[HSE06] ZrNbWO6(AsO4) (P2), carriers: holes: smallest eigenvalue of the HSE06 hole effective mass tensor = 0.20 m_0, assured DOS mass md* for holes from HSE06 = 2.99 m_0, Nv*K* for holes (HSE06) = 21.6, assured Nv*K* for holes (HSE06) = 11.6, smallest HSE06 direct gap between the top two valence bands near the band edge = 0.21 eV
[HSE06] Zr6TeS17 (Pm), carriers: holes: smallest eigenvalue of the HSE06 hole effective mass tensor = 0.12 m_0, assured DOS mass md* for holes from HSE06 = 1.34 m_0, Nv*K* for holes (HSE06) = 7.4, assured Nv*K* for holes (HSE06) = 7.4, smallest HSE06 direct gap between the top two valence bands near the band edge = 0.91 eV